MgAgSb (C2/m) / r²SCAN / magnetic moment per formula unit: 0.00 μB